Computed values

Task: estimate the r²SCAN result for Hf3GeO8 (space group I-42m).
Answer: unit cell volume (24 atoms) 259.4 Å³

Q: What does r²SCAN give for Lu₅Nb₃Ir₆B₄ (space group No. 47)?
A: The unit cell volume is 273.2 Å³, the number of atoms in the cell is 18 and the volume per atom is 15.18 Å³.